{"formula": "ZnGa6Sn", "sg": "P4/mmm, #123", "xc": "DFT-r2SCAN", "450 nm reflectance [%]": 92, "550 nm reflectance [%]": 92, "633 nm reflectance [%]": 92, "650 nm reflectance [%]": 92}
{"formula": "YTiCo2", "sg": "P4/mmm, #123", "xc": "DFT-r2SCAN", "450 nm reflectance [%]": 52, "550 nm reflectance [%]": 52, "633 nm reflectance [%]": 52, "650 nm reflectance [%]": 51}
{"formula": "BaAg2Ge2", "sg": "I4/mmm, #139", "xc": "DFT-r2SCAN", "450 nm reflectance [%]": 43, "550 nm reflectance [%]": 43, "633 nm reflectance [%]": 41, "650 nm reflectance [%]": 41}
{"formula": "Rh4Cu5", "sg": "I4/mmm, #139", "xc": "DFT-r2SCAN", "450 nm reflectance [%]": 64, "550 nm reflectance [%]": 70, "633 nm reflectance [%]": 71, "650 nm reflectance [%]": 71}
{"formula": "Ca8PtIn2", "sg": "C2/m, #12", "xc": "DFT-r2SCAN", "450 nm reflectance [%]": 50, "550 nm reflectance [%]": 54, "633 nm reflectance [%]": 58, "650 nm reflectance [%]": 58}
{"formula": "SrNiPd2Ga4", "sg": "R-3m, #166", "xc": "DFT-r2SCAN", "450 nm reflectance [%]": 47, "550 nm reflectance [%]": 54, "633 nm reflectance [%]": 53, "650 nm reflectance [%]": 55}
{"formula": "Zr3Ga", "sg": "I4/mmm", "xc": "DFT-r2SCAN", "450 nm reflectance [%]": 56, "550 nm reflectance [%]": 53, "633 nm reflectance [%]": 55, "650 nm reflectance [%]": 55}
{"formula": "Rh2IrPt", "sg": "Pmmm, #47", "xc": "DFT-r2SCAN", "450 nm reflectance [%]": 77, "550 nm reflectance [%]": 80, "633 nm reflectance [%]": 80, "650 nm reflectance [%]": 81}
{"formula": "PrRh6Ge4", "sg": "P-6m2", "xc": "DFT-r2SCAN", "450 nm reflectance [%]": 52, "550 nm reflectance [%]": 51, "633 nm reflectance [%]": 55, "650 nm reflectance [%]": 56}
{"formula": "Sr2Ir4GaSn3", "sg": "P-4m2, #115", "xc": "DFT-r2SCAN", "450 nm reflectance [%]": 53, "550 nm reflectance [%]": 54, "633 nm reflectance [%]": 55, "650 nm reflectance [%]": 57}
{"formula": "MgZrIn2", "sg": "P4/mmm", "xc": "DFT-r2SCAN", "450 nm reflectance [%]": 55, "550 nm reflectance [%]": 53, "633 nm reflectance [%]": 53, "650 nm reflectance [%]": 53}
{"formula": "Y2MgPt4Ga3", "sg": "P-4m2, #115", "xc": "DFT-r2SCAN", "450 nm reflectance [%]": 37, "550 nm reflectance [%]": 51, "633 nm reflectance [%]": 61, "650 nm reflectance [%]": 62}